1. Ag3CuS2 [I41/amd]: rev-vdW-DF2 unit cell volume (Z = 8) 859.2 Å³
2. Ta5NbN6 [P-62m]: SevenNet-l3i5 (machine-learned potential) volume of the conventional unit cell (Z = 1) 139.1 Å³
3. V9CoC6 [I4/m]: PBE cell volume V 297.9 Å³, number of atoms in the cell 32
4. Ti3GeO8 [Cmmm]: PBE cell volume V 251.0 Å³, number of atoms in the cell 24, volume per atom 10.46 Å³
5. La4InTe3 [I4/mmm]: MACE-MPA-0 (machine-learned potential) unit cell volume (Z = 2) 551.7 Å³
6. Ti2RuO7 [Cmc2_1]: r2SCAN+rVV10 unit-cell volume 436.0 Å³, number of atoms in the cell 40
7. LuCo3 [R-3m]: r2SCAN0 cell volume V (hexagonal axes) 554.8 Å³, number of atoms in the cell 36
8. VBi4Al7O18 [P2]: PBE+U volume of the unit cell 378.9 Å³, number of formula units Z 1
9. Li2GaAlO4 [Pc]: PBEsol unit-cell volume (16 atoms) 167.3 Å³
10. CoTe (cobalt(II) telluride) [P6_3/mmc]: PBE unit cell volume (Z = 2) 69.77 Å³
11. V3S4 [C2/m]: LDA unit cell volume 200.9 Å³, number of atoms in the cell 14
12. Nb2SnPb3 [Fdd2]: r2SCAN conventional cell volume 1146 Å³, number of formula units Z 8
13. Hg5Se4Te [R3m]: vdW-DF-cx conventional cell volume (hexagonal axes, 30 atoms) 915.5 Å³
14. MoW3Os2Te8 [P1]: PBEsol volume of the conventional unit cell 346.3 Å³, number of atoms in the cell 14
15. TiRu5 [Cmmm]: MACE-MPA-0 (machine-learned potential) cell volume (Z = 2) 171.3 Å³
16. NaIn3Se4 [I422]: r2SCAN volume of the unit cell (Z = 2) 432.0 Å³
17. MoSiGe [P3_212]: PBEsol cell volume V (Z = 3) 126.1 Å³
18. La(N3)F2 [P2_1/m]: r2SCANh volume of the conventional unit cell (12 atoms) 193.3 Å³
19. Y2ZrAs3 [I4/mmm]: PET-OMat-S (machine-learned potential) unit-cell volume 276.8 Å³, number of formula units Z 2
20. ScFeRh2 [Fm-3m]: r2SCAN volume of the unit cell 237.6 Å³, number of formula units Z 4
21. Cu2BH3S4 [Cm]: HSEsol unit cell volume 270.2 Å³, number of atoms in the cell 20
22. Zr3Pd4As4 [I-42m]: PET-OMAD-S (machine-learned potential) unit-cell volume 434.1 Å³, number of atoms in the cell 22
23. K2BeSnSb2 [Pm]: r2SCAN unit cell volume (6 atoms) 196.0 Å³
24. MgHgS2 [P-4m2]: LDA cell volume 92.64 Å³, number of formula units Z 1